DFT results

## AgZnPO4 (space group I-4)
PBEsol+U results
elastic stiffness coefficient c33: 91.11 GPa
elastic stiffness coefficient c44: 22.55 GPa
ν (Hill average): 0.394
v_L (polycrystal): 4.823 km/s
isotropic aggregate V_S: 2.015 km/s
Debye temperature derived from elastic moduli: 281.1 K

## Zn2(O2)F4 (space group C2/m)
r2SCAN+rVV10 results
K/G: 2.17
longitudinal sound velocity: 3.72 km/s
shear sound velocity: 1.99 km/s
mean acoustic wave velocity: 2.22 km/s
T_D: 284 K
lower limit of lattice thermal conductivity: 0.79 W/mK

## CaSn2Te3 (space group P-3m1), (11-20) surface, 8.9 Å film
SOGGA results
VBM depth below vacuum: 4.5 eV

## C12H14N4O8P2 (space group P-1)
r2SCAN+rVV10 results
formation energy: -0.6 eV atom⁻¹